Calculations on IrCo2NiSi8 in C2/m with GFN1-xTB (tight binding) yield a unit cell volume (24 atoms) of 350.0 Å³.